First-principles data

Cd2CP2O6Cl2·5H2O [P-1]; r2SCAN+rVV10; principal EFG component Vzz at the C site -4.95 ×10²¹ V/m²; EFG asymmetry parameter η at the C site 0.63
BaPr₂Ti₃O₁₀ [Cmcm]; r²SCAN (remark: 4f levels left out); energy above the convex hull 4 meV per atom; density 5.68 g/cm3
AlZrSc₅Sn [Amm2]; HSE06; calculated Eg 0.00 eV
indium oxide (In₂O₃) [Pbca]; GW (G0W0@r2SCAN); calculated minimum direct energy gap 2.87 eV; quasiparticle renormalization factor Z at the VBM 0.76; Z(CBM) 0.83; calculated band-gap energy (incl. SOC) 2.87 eV; calculated minimum direct band gap with spin-orbit coupling 2.87 eV; vs experimental value: In2O3 (Ia-3): band gap = 2.8 eV (indirect); In2O3 (cubic, Ia-3): band gap = 2.8 eV (direct)